Calculations on Si8Ge3C3Sn2 in P3m1 with r²SCAN yield a unit cell volume (Z = 1) of 295.5 Å³ and a volume per atom of 18.47 Å³.

With r²SCAN, we obtain for MgHgS2 in I-42d a unit cell volume of 387.7 Å³ and a number of formula units Z of 4.

With HSE06+D3(BJ), we obtain for C2H7N3O2 in P-1 a unit cell volume (28 atoms) of 219.7 Å³.

Calculations on Cu3Au-type VPt3 with DFT-LDA yield a cell volume V of 57.06 Å³ and a number of formula units Z of 1.

Calculations on MgAgP in F-43m with r²SCAN yield a unit cell volume of 227.4 Å³, a number of atoms in the cell of 12 and a volume per atom of 18.95 Å³.

With GFN1-xTB (tight binding), we obtain for Co2Ni2GeSi3 in Pm a volume of the unit cell of 103.4 Å³ and a number of atoms in the cell of 8.

With GGA-PBE, we obtain for La2Cr2Fe15 in R-3m a cell volume V (hexagonal axes, 57 atoms) of 780.9 Å³.

Calculations on fluorite-type LaH2 in Fm-3m with SCAN yield a unit cell volume (Z = 4) of 181.0 Å³.

Calculations on rock-salt RbF with BLYP yield a volume of the conventional unit cell (8 atoms) of 195.6 Å³ and a volume per atom of 24.45 Å³.

Calculations on CsRh48Te8 in P2/m with r²SCAN+rVV10 yield a volume of the unit cell of 1054 Å³ and a number of atoms in the cell of 57.

Calculations on LiNb3O8 in P2_1/c with SevenNet-0+D3(BJ) (machine-learned potential) yield a cell volume V of 561.5 Å³, a number of atoms in the cell of 48 and a volume per atom of 11.70 Å³.

Calculations on beta-quartz GeO2 with vdW-DF-cx yield a cell volume V of 149.5 Å³, a number of formula units Z of 3 and a volume per atom of 16.61 Å³.